First-principles data

At the r2SCAN level, AlBiMg2O6 [No. 146] shows a maximum polar LO phonon wavenumber of 704 cm⁻¹.
At the HSE06 level, the (100) surface of AgF11PdZr2 [No. 12] (F termination above F and 2 F, from the bulk band edges) shows a surface ionization potential (IP) of 8.45 eV.
According to PET-OMat-S (machine-learned potential), CuMgSe2 [No. 8] (remark: without LO-TO splitting) has a maximum zone-center phonon frequency (no LO-TO splitting) of 275 cm⁻¹.
At the PET-OMat-S (machine-learned potential) level, the (100) surface of YAu [Cmcm] (7.4 Å film) shows an E_surf of 0.99 J/m2.